{"formula": "LiV4Ru5", "sg": "P4/mmm", "xc": "r2SCAN", "interband ε2 (0.5 eV)": 62, "interband ε2 (0.75 eV)": 49, "interband ε2 (1 eV)": 43, "interband ε2 (1.25 eV)": 37, "interband ε2 (1.5 eV)": 44, "interband ε2 (2 eV)": 44}
{"formula": "Ir (001)/baddeleyite-type HfO2 (001) interface", "xc": "r²SCAN+rVV10", "spacing [Å]": 1.49}
{"formula": "CuTe3", "sg": "Im-3m", "xc": "r²SCAN+rVV10", "plasma frequency along a [eV]": 6.81, "plasma frequency along b [eV]": 6.81, "plasma frequency along c [eV]": 6.81, "highest plasma frequency of any direction [eV]": 6.81}
{"formula": "Pt3Cd", "sg": "Pm-3m", "xc": "r2SCAN", "plasma frequency [eV]": 6.20, "rms Fermi velocity [×10⁵ m/s]": 4.88, "resistivity times mean free path [×10⁻¹⁶ Ω m²]": 6.75}
{"formula": "Ga4AsP3", "sg": "P-43m", "xc": "r2SCAN", "mean Bader basin volume (Ga) [Å³]": 15.2, "mean Bader basin volume (As) [Å³]": 27.7, "mean Bader basin volume (P) [Å³]": 26.1}
{"formula": "Ti6Al2C", "sg": "Fm-3m", "xc": "r2SCAN", "vibrational free energy (50 K) [meV/atom]": 46, "vibrational free energy (100 K) [meV/atom]": 44, "vibrational free energy (200 K) [meV/atom]": 31, "vibrational free energy (298 K) [meV/atom]": 9, "vibrational free energy (600 K) [meV/atom]": -99, "vibrational free energy (1000 K) [meV/atom]": -300}
{"formula": "Zn3Se2Te", "sg": "I-4m2", "case": "+3% [100] uniaxial strain", "xc": "r2SCAN", "onset of strong absorption (10 per μm) [eV]": 2.939, "reflectance at 589 nm [%]": 23.68, "refractive index at 589 nm": 2.885, "extinction coefficient at 589 nm": 0.169, "refractive index at 193 nm": 1.832, "extinction coefficient at 193 nm": 2.121}
{"formula": "SrNiGe", "sg": "C2/m", "xc": "r2SCAN", "quadrupole coupling size (Ni) [MHz]": 12.1, "highest NQR line (Ni) [MHz]": 6.11, "field gradient Vzz (Ge) [×10²¹ V/m²]": -11.4, "field gradient's asymmetry (Ge)": 0.92, "quadrupole coupling size (Ge) [MHz]": 54.0, "highest NQR line (Ge) [MHz]": 8.34}